Task: estimate the r2SCAN+rVV10 result for CH7F5N4Zr (#62).
Answer: mean Bader effective charge Q_B of Zr 2.87 e, mean Bader effective charge Q_B of C 1.85 e, mean Bader effective charge Q_B of N -1.06 e, mean Bader effective charge Q_B of H 0.47 e and mean Bader effective charge Q_B of F -0.76 e

Q: What does r2SCAN+rVV10 give for zinc indium sulfide (Zn2In2S5) (#186)?
A: The mean Bader effective charge Q_B of Zn is 0.96 e, the mean Bader effective charge Q_B of In is 1.37 e and the mean Bader effective charge Q_B of S is -0.93 e.

Q: What does r2SCAN+U give for perovskite cerium scandate?
A: The mean Bader effective charge Q_B of Ce is 2.12 e, the mean Bader effective charge Q_B of Sc is 2.07 e and the mean Bader effective charge Q_B of O is -1.40 e.

Q: What does r²SCAN give for Mn5Pt6Ga (Immm)?
A: The mean Bader effective charge Q_B of Mn is 0.96 e, the mean Bader effective charge Q_B of Pt is -0.93 e and the mean Bader effective charge Q_B of Ga is 0.77 e.

Q: What does r2SCAN+rVV10 give for C16H32CoN6O14 (#2)?
A: The mean Bader effective charge Q_B of N is -0.54 e, the mean Bader effective charge Q_B of H is 0.43 e, the mean Bader effective charge Q_B of Co is 1.44 e, the mean Bader effective charge Q_B of C is 0.36 e and the mean Bader effective charge Q_B of O is -1.27 e.

Q: What does r²SCAN give for intermetallic Rh4Ir5 (#139)?
A: The mean Bader effective charge Q_B of Rh is 0.07 e and the mean Bader effective charge Q_B of Ir is -0.06 e.

Q: What does r²SCAN give for intermetallic Ba2Au4Ga3Sn (#115)?
A: The mean Bader effective charge Q_B of Ba is 1.32 e, the mean Bader effective charge Q_B of Au is -0.98 e, the mean Bader effective charge Q_B of Ga is 0.33 e and the mean Bader effective charge Q_B of Sn is 0.29 e.

Q: What does r²SCAN give for lanthanum iron palladium silicide (LaFePdSi2) (#119)?
A: The mean Bader effective charge Q_B of La is 1.54 e, the mean Bader effective charge Q_B of Fe is 0.16 e, the mean Bader effective charge Q_B of Pd is -0.95 e and the mean Bader effective charge Q_B of Si is -0.38 e.

Task: estimate the r2SCAN+rVV10 result for Gd(OH)2I (#11).
Answer: mean Bader effective charge Q_B of Gd 2.19 e, mean Bader effective charge Q_B of O -1.32 e, mean Bader effective charge Q_B of H 0.57 e and mean Bader effective charge Q_B of I -0.68 e

Task: estimate the r2SCAN+rVV10 result for Sn2SbSe6 (#12).
Answer: mean Bader effective charge Q_B of Sn 1.35 e, mean Bader effective charge Q_B of Sb 1.12 e and mean Bader effective charge Q_B of Se -0.64 e

Task: estimate the r2SCAN+rVV10 result for La6Ge2PS3 (C2/m).
Answer: mean Bader effective charge Q_B of La 1.63 e, mean Bader effective charge Q_B of Ge -1.82 e, mean Bader effective charge Q_B of P -1.79 e and mean Bader effective charge Q_B of S -1.45 e

Task: estimate the r²SCAN result for Li2CdSn (F-43m).
Answer: mean Bader effective charge Q_B of Li 0.87 e, mean Bader effective charge Q_B of Cd -0.46 e and mean Bader effective charge Q_B of Sn -1.28 e

Task: estimate the r2SCAN+rVV10 result for MnIn2SbSe6 (#15).
Answer: mean Bader effective charge Q_B of Mn 1.21 e, mean Bader effective charge Q_B of In 1.13 e, mean Bader effective charge Q_B of Sb 1.09 e and mean Bader effective charge Q_B of Se -0.76 e

Q: What does r²SCAN give for lanthanum gadolinium oxide (La13Gd3O24) (#1)?
A: The mean Bader effective charge Q_B of La is 2.10 e, the mean Bader effective charge Q_B of Gd is 2.12 e and the mean Bader effective charge Q_B of O is -1.40 e.

Task: estimate the r²SCAN result for Ba3V4O13 (C2/c).
Answer: mean Bader effective charge Q_B of Ba 1.69 e, mean Bader effective charge Q_B of V 2.24 e and mean Bader effective charge Q_B of O -1.08 e

Q: What does r²SCAN give for SrCaGa4 (Imm2)?
A: The mean Bader effective charge Q_B of Sr is 1.29 e, the mean Bader effective charge Q_B of Ca is 1.34 e and the mean Bader effective charge Q_B of Ga is -0.66 e.